Formula  Space group  System  Theory  Result
orthorhombic Ag2 Pt6 Zn1  Fmmm  +3.6% biaxial strain in the (001) plane  PET-OMAD-S (machine-learned potential)  strain energy 24.30 meV/atom; direction-averaged in-plane stress σip (positive for tension) 6.158 GPa
Er3Co11B4  P6/mmm  -  r2SCAN meta-GGA  net magnetic moment excluding 4f moments 10.44 μB per formula unit; magnetic polarization J with 4f moments omitted 0.58 T